First-principles data

NbVS5 (P21/m) by r2SCAN+rVV10 → elastic constant (C11) 58.2 GPa, elastic constant (C12) 22.3 GPa, elastic constant (C13) 15.0 GPa, elastic constant (C22) 161 GPa, elastic constant (C23) 13.5 GPa, elastic constant (C33) 90.7 GPa
monoclinic HfTi2NiPd3As4 (Pm) by r²SCAN → elastic constant (C44) 62.0 GPa, elastic constant (C55) 59.0 GPa, elastic constant (C66) 66.9 GPa, elastic constant (C15) -2.8 GPa, elastic constant (C25) 2.2 GPa, elastic constant (C35) -7.2 GPa
orthorhombic Ca2GaSbSe5 (Cmc21) by r2SCAN+rVV10 → elastic constant (C11) 102 GPa, elastic constant (C12) 27.6 GPa, elastic constant (C13) 33.9 GPa, elastic constant (C22) 70.8 GPa, elastic constant (C23) 39.3 GPa, elastic constant (C33) 70.7 GPa
monoclinic Ca(SCN)2 (calcium thiocyanate) (C2/c) by r²SCAN → elastic constant (C44) 25.5 GPa, elastic constant (C55) 18.4 GPa, elastic constant (C66) 31.0 GPa, elastic constant (C15) -7.4 GPa, elastic constant (C25) -10.5 GPa, elastic constant (C35) -5.0 GPa
orthorhombic BaAg2AuZn (Imm2) by r²SCAN → elastic constant (C11) 73.7 GPa, elastic constant (C12) 37.9 GPa, elastic constant (C13) 57.3 GPa, elastic constant (C22) 71.0 GPa, elastic constant (C23) 57.5 GPa, elastic constant (C33) 73.0 GPa
rhombohedral Y3PdO6 (R-3) by r²SCAN → elastic constant (C15) 1.3 GPa
hexagonal Zr4C3As (P63/mmc) by r²SCAN → elastic constant (C11) 357 GPa, elastic constant (C12) 105 GPa, elastic constant (C13) 120 GPa, elastic constant (C33) 361 GPa, elastic constant (C44) 155 GPa
monoclinic FeRuO4 (P21/c) by r2SCAN+U → elastic constant (C46) -41.9 GPa